- Tl3TcF7 (Cm, No. 8): DFT-HSE06 calculated Eg (direct) 3.90 eV